At the r2SCAN+rVV10 level, bilayer LiAlP₂S₆ shows a normal traction–separation stiffness of 44.8 GPa/nm, a shear stiffness per unit area of 13.9 GPa/nm and a van der Waals gap (nucleus to nucleus) of 2.93 Å.

At the r2SCAN+rVV10 level, bilayer CrBr3 (remark: this method failed a lab check: normal stiffness) shows a normal traction–separation stiffness of 44.8 GPa/nm.